BaAg2ZnF8 in P-1 by r²SCAN → molar heat capacity at constant volume at 50 K 74 J/(mol K), molar heat capacity at constant volume at 100 K 156 J/(mol K), molar heat capacity at constant volume at 200 K 238 J/(mol K), molar heat capacity at constant volume at 298 K 268 J/(mol K), molar heat capacity at constant volume at 600 K 290 J/(mol K), molar heat capacity at constant volume at 1000 K 296 J/(mol K)
NiTi3V2(PO4)6 in R3 by r2SCAN+U → molar heat capacity at constant volume at 50 K 68 J/(mol K), molar heat capacity at constant volume at 100 K 216 J/(mol K), molar heat capacity at constant volume at 200 K 446 J/(mol K), molar heat capacity at constant volume at 298 K 583 J/(mol K), molar heat capacity at constant volume at 600 K 774 J/(mol K), molar heat capacity at constant volume at 1000 K 846 J/(mol K)
MnNb4O12 in P1 by r2SCAN+U → molar heat capacity at constant volume at 50 K 39 J/(mol K), molar heat capacity at constant volume at 100 K 117 J/(mol K), molar heat capacity at constant volume at 200 K 245 J/(mol K), molar heat capacity at constant volume at 298 K 313 J/(mol K), molar heat capacity at constant volume at 600 K 388 J/(mol K), molar heat capacity at constant volume at 1000 K 410 J/(mol K)
Fe2Co3 in I4/mmm by r²SCAN → molar heat capacity at constant volume at 50 K 12.0 J/(mol K), molar heat capacity at constant volume at 100 K 55.0 J/(mol K), molar heat capacity at constant volume at 200 K 99.0 J/(mol K), molar heat capacity at constant volume at 298 K 112.0 J/(mol K), molar heat capacity at constant volume at 600 K 121.5 J/(mol K), molar heat capacity at constant volume at 1000 K 123.5 J/(mol K)
ilmenite-type ZnSnO3 in R-3 by r²SCAN → molar heat capacity at constant volume at 50 K 15.0 J/(mol K), molar heat capacity at constant volume at 100 K 40.0 J/(mol K), molar heat capacity at constant volume at 200 K 77.0 J/(mol K), molar heat capacity at constant volume at 298 K 97.0 J/(mol K), molar heat capacity at constant volume at 600 K 116.5 J/(mol K), molar heat capacity at constant volume at 1000 K 121.5 J/(mol K)
MnAsS4 in C2/m by r2SCAN+rVV10 → molar heat capacity at constant volume at 50 K 20.4 J/(mol K), molar heat capacity at constant volume at 100 K 66.0 J/(mol K), molar heat capacity at constant volume at 200 K 117.0 J/(mol K), molar heat capacity at constant volume at 298 K 133.2 J/(mol K), molar heat capacity at constant volume at 600 K 145.2 J/(mol K), molar heat capacity at constant volume at 1000 K 148.2 J/(mol K)
CrVO5 in Pnma by r2SCAN+U → molar heat capacity at constant volume at 50 K 18.2 J/(mol K), molar heat capacity at constant volume at 100 K 51.8 J/(mol K), molar heat capacity at constant volume at 200 K 98.7 J/(mol K), molar heat capacity at constant volume at 298 K 123.9 J/(mol K), molar heat capacity at constant volume at 600 K 156.1 J/(mol K), molar heat capacity at constant volume at 1000 K 167.3 J/(mol K)
CsPrS2 in R-3m by r2SCAN+rVV10 → molar heat capacity at constant volume at 50 K 38.4 J/(mol K), molar heat capacity at constant volume at 100 K 68.8 J/(mol K), molar heat capacity at constant volume at 200 K 89.6 J/(mol K), molar heat capacity at constant volume at 298 K 94.8 J/(mol K), molar heat capacity at constant volume at 600 K 98.4 J/(mol K), molar heat capacity at constant volume at 1000 K 99.2 J/(mol K)
ZnIrTeO6 in P-31c by r²SCAN → molar heat capacity at constant volume at 50 K 25.2 J/(mol K), molar heat capacity at constant volume at 100 K 65.7 J/(mol K), molar heat capacity at constant volume at 200 K 129.6 J/(mol K), molar heat capacity at constant volume at 298 K 167.4 J/(mol K), molar heat capacity at constant volume at 600 K 207.0 J/(mol K), molar heat capacity at constant volume at 1000 K 217.8 J/(mol K)
La3CuGeS7 in P6_3 by r²SCAN → molar heat capacity at constant volume at 50 K 78 J/(mol K), molar heat capacity at constant volume at 100 K 169 J/(mol K), molar heat capacity at constant volume at 200 K 250 J/(mol K), molar heat capacity at constant volume at 298 K 274 J/(mol K), molar heat capacity at constant volume at 600 K 293 J/(mol K), molar heat capacity at constant volume at 1000 K 296 J/(mol K)
ZrAs2O7 in C2/c by r²SCAN → molar heat capacity at constant volume at 50 K 32 J/(mol K), molar heat capacity at constant volume at 100 K 79 J/(mol K), molar heat capacity at constant volume at 200 K 143 J/(mol K), molar heat capacity at constant volume at 298 K 178 J/(mol K), molar heat capacity at constant volume at 600 K 224 J/(mol K), molar heat capacity at constant volume at 1000 K 239 J/(mol K)
FeIn2Se4 in I-42m by r2SCAN+rVV10 → molar heat capacity at constant volume at 50 K 67.9 J/(mol K), molar heat capacity at constant volume at 100 K 121.8 J/(mol K), molar heat capacity at constant volume at 200 K 157.5 J/(mol K), molar heat capacity at constant volume at 298 K 166.6 J/(mol K), molar heat capacity at constant volume at 600 K 172.2 J/(mol K), molar heat capacity at constant volume at 1000 K 173.6 J/(mol K)
RaPH in R3m by r2SCAN+rVV10 → molar heat capacity at constant volume at 50 K 25.8 J/(mol K), molar heat capacity at constant volume at 100 K 40.8 J/(mol K), molar heat capacity at constant volume at 200 K 53.4 J/(mol K), molar heat capacity at constant volume at 298 K 59.1 J/(mol K), molar heat capacity at constant volume at 600 K 65.4 J/(mol K), molar heat capacity at constant volume at 1000 K 69.6 J/(mol K)
iron monoboride (FeB) in Cmcm by r²SCAN → molar heat capacity at constant volume at 50 K 2.0 J/(mol K), molar heat capacity at constant volume at 100 K 11.4 J/(mol K), molar heat capacity at constant volume at 200 K 26.6 J/(mol K), molar heat capacity at constant volume at 298 K 35.6 J/(mol K), molar heat capacity at constant volume at 600 K 45.4 J/(mol K), molar heat capacity at constant volume at 1000 K 48.2 J/(mol K); vs observed: FeB (Pnma): heat capacity 50.21 J/(mol K) (298.15 K)
LiMnAs in P4/nmm by r²SCAN → molar heat capacity at constant volume at 50 K 15.0 J/(mol K), molar heat capacity at constant volume at 100 K 39.0 J/(mol K), molar heat capacity at constant volume at 200 K 61.2 J/(mol K), molar heat capacity at constant volume at 298 K 68.1 J/(mol K), molar heat capacity at constant volume at 600 K 72.9 J/(mol K), molar heat capacity at constant volume at 1000 K 74.1 J/(mol K)
Ba3InSe4Br in I4/mcm by r2SCAN+rVV10 → molar heat capacity at constant volume at 50 K 124.2 J/(mol K), molar heat capacity at constant volume at 100 K 182.7 J/(mol K), molar heat capacity at constant volume at 200 K 211.5 J/(mol K), molar heat capacity at constant volume at 298 K 218.7 J/(mol K), molar heat capacity at constant volume at 600 K 223.2 J/(mol K), molar heat capacity at constant volume at 1000 K 224.1 J/(mol K)
BiAl2S4 in P4/nnc by r²SCAN → molar heat capacity at constant volume at 50 K 40.6 J/(mol K), molar heat capacity at constant volume at 100 K 82.6 J/(mol K), molar heat capacity at constant volume at 200 K 130.9 J/(mol K), molar heat capacity at constant volume at 298 K 151.2 J/(mol K), molar heat capacity at constant volume at 600 K 168.0 J/(mol K), molar heat capacity at constant volume at 1000 K 172.2 J/(mol K)
ordered Hg0.25Cd0.75S in Pmn2_1 by r2SCAN+rVV10 → molar heat capacity at constant volume at 50 K 18.8 J/(mol K), molar heat capacity at constant volume at 100 K 30.8 J/(mol K), molar heat capacity at constant volume at 200 K 42.8 J/(mol K), molar heat capacity at constant volume at 298 K 46.4 J/(mol K), molar heat capacity at constant volume at 600 K 49.0 J/(mol K), molar heat capacity at constant volume at 1000 K 49.6 J/(mol K)
magnesium gallium sulfide (MgGa2S4) in R-3m by r2SCAN+rVV10 → molar heat capacity at constant volume at 50 K 32.2 J/(mol K), molar heat capacity at constant volume at 100 K 80.5 J/(mol K), molar heat capacity at constant volume at 200 K 135.1 J/(mol K), molar heat capacity at constant volume at 298 K 154.0 J/(mol K), molar heat capacity at constant volume at 600 K 169.4 J/(mol K), molar heat capacity at constant volume at 1000 K 172.9 J/(mol K)
Y3Ag2Al7 in R-3m by r²SCAN → molar heat capacity at constant volume at 50 K 65 J/(mol K), molar heat capacity at constant volume at 100 K 163 J/(mol K), molar heat capacity at constant volume at 200 K 248 J/(mol K), molar heat capacity at constant volume at 298 K 275 J/(mol K), molar heat capacity at constant volume at 600 K 293 J/(mol K), molar heat capacity at constant volume at 1000 K 296 J/(mol K)
Mn3Ge in Pmmn by r²SCAN → molar heat capacity at constant volume at 50 K 22.0 J/(mol K), molar heat capacity at constant volume at 100 K 60.4 J/(mol K), molar heat capacity at constant volume at 200 K 86.8 J/(mol K), molar heat capacity at constant volume at 298 K 93.6 J/(mol K)
monoclinic sodium nickelate (NaNiO2) by r2SCAN+U → molar heat capacity at constant volume at 50 K 5.2 J/(mol K), molar heat capacity at constant volume at 100 K 26.0 J/(mol K), molar heat capacity at constant volume at 200 K 60.0 J/(mol K), molar heat capacity at constant volume at 298 K 77.2 J/(mol K), molar heat capacity at constant volume at 600 K 93.2 J/(mol K), molar heat capacity at constant volume at 1000 K 97.2 J/(mol K)
IrAs3 in Im-3 by r²SCAN → molar heat capacity at constant volume at 50 K 18.0 J/(mol K), molar heat capacity at constant volume at 100 K 53.2 J/(mol K), molar heat capacity at constant volume at 200 K 83.2 J/(mol K), molar heat capacity at constant volume at 298 K 91.6 J/(mol K), molar heat capacity at constant volume at 600 K 97.6 J/(mol K), molar heat capacity at constant volume at 1000 K 99.2 J/(mol K)
CdPdF6 in R-3 by r²SCAN → molar heat capacity at constant volume at 50 K 40.8 J/(mol K), molar heat capacity at constant volume at 100 K 85.6 J/(mol K), molar heat capacity at constant volume at 200 K 139.2 J/(mol K), molar heat capacity at constant volume at 298 K 164.8 J/(mol K), molar heat capacity at constant volume at 600 K 188.8 J/(mol K), molar heat capacity at constant volume at 1000 K 196.0 J/(mol K)